Calculated properties

## Rh2AlGe2 in P-3m1, #164
r2SCAN results
ρλ figure of merit: 18.6 10⁻¹⁶ Ω m²
resistivity–mean free path product along the most favorable axis: 16.3 10⁻¹⁶ Ω m²
ρλ along the worst axis: 25.9 10⁻¹⁶ Ω m²
net transport spin polarization along the majority-spin direction: 0.00 %